According to PBE0, Al on Si's site next to Mg on Si's site in alpha-quartz SiO2 (P3221) (remark: the host may rearrange around Al_Si–Mg_Si(+2); the host may rearrange around Al_Si–Mg_Si(+1)) has a transition level above valence band (+2/+1) of 0.61 eV.